CeAsSe [Pnma] by r2SCAN => interband ε2 (0.5 eV) 6.9, interband ε2 (0.75 eV) 3.4, interband ε2 (1 eV) 2.1, interband ε2 (1.25 eV) 2.2, interband ε2 (1.5 eV) 3.3, interband ε2 (2 eV) 7.9
Nb4SiB [P4/mcc] by r2SCAN => interband ε2 (3 eV) 20, interband ε2 (5 eV) 12
monoclinic Au8Ga2Ge [C2/m] by r2SCAN => interband ε2 (0.5 eV) 126, interband ε2 (0.75 eV) 86, interband ε2 (1 eV) 62, interband ε2 (1.25 eV) 48, interband ε2 (1.5 eV) 35, interband ε2 (2 eV) 19
orthorhombic Zn11In3 [Immm] by r2SCAN => interband ε2 (3 eV) 5.6, interband ε2 (5 eV) 1.1
orthorhombic LiPd6Be5 [Immm] by r2SCAN => interband ε2 (3 eV) 11, interband ε2 (5 eV) 4.9
tetragonal MgZr4Pd [P4/mmm] by r2SCAN => interband ε2 (0.5 eV) 59, interband ε2 (0.75 eV) 42, interband ε2 (1 eV) 39, interband ε2 (1.25 eV) 34, interband ε2 (1.5 eV) 34, interband ε2 (2 eV) 25
orthorhombic W2Ru5Ir [Amm2] by r2SCAN => interband ε2 (3 eV) 41, interband ε2 (5 eV) 13
rhombohedral Sc3Se4 [R-3m] by r²SCAN+rVV10 => interband ε2 (3 eV) 9.0, interband ε2 (5 eV) 7.2
tetragonal BaSr2GeO [P4/mmm] by r²SCAN+rVV10 => interband ε2 (3 eV) 11, interband ε2 (5 eV) 3.8
triclinic Mg4In3Bi2 [P-1] by r²SCAN+rVV10 => interband ε2 (0.5 eV) 137, interband ε2 (0.75 eV) 100, interband ε2 (1 eV) 73, interband ε2 (1.25 eV) 61, interband ε2 (1.5 eV) 42, interband ε2 (2 eV) 23
orthorhombic CaMg2PtAl3Ge2 [Amm2] by r2SCAN => interband ε2 (3 eV) 21, interband ε2 (5 eV) 8.0
trigonal YMg2Bi2 [P-3m1] by r²SCAN+rVV10 => interband ε2 (3 eV) 13, interband ε2 (5 eV) 9.2
tetragonal CrMnNi2 [I-4m2] by r2SCAN => interband ε2 (3 eV) 23, interband ε2 (5 eV) 8.5
monoclinic ZrCo2B2 [P21/m] by r2SCAN => interband ε2 (3 eV) 13, interband ε2 (5 eV) 9.6
Nb3Mo2Ir [Cmmm] by r2SCAN => interband ε2 (0.5 eV) 70, interband ε2 (0.75 eV) 53, interband ε2 (1 eV) 58, interband ε2 (1.25 eV) 55, interband ε2 (1.5 eV) 55, interband ε2 (2 eV) 38
monoclinic Ca2Rh2Zn [C2/c] by r2SCAN => interband ε2 (3 eV) 11, interband ε2 (5 eV) 4.0